DFT results

Task: estimate the GGA-PBEsol result for hexagonal CaB2 (calcium diboride) (P6/mmm).
Answer: ωln 43.0 meV, London penetration depth λL in the clean limit 57 nm, ξ0 (clean limit) 24 nm, superconducting gap anisotropy on the Fermi surface 230 % and electron–phonon coupling constant times mean square phonon energy 1839 meV²